First-principles data

Sc-In-Bi compound Sc₆InBi (P4/mmm, No. 123) / r2SCAN / electrons per atom (filled shells, Sc 3d) 1.9 / band centre from the Fermi level (filled shells, Sc 3d) -1.20 eV / electrons per atom (filled shells, In 5s) 1.2 / band centre from the Fermi level (filled shells, In 5s) -5.93 eV / electrons per atom (filled shells, In 5p) 3.0 / band centre from the Fermi level (filled shells, In 5p) -1.91 eV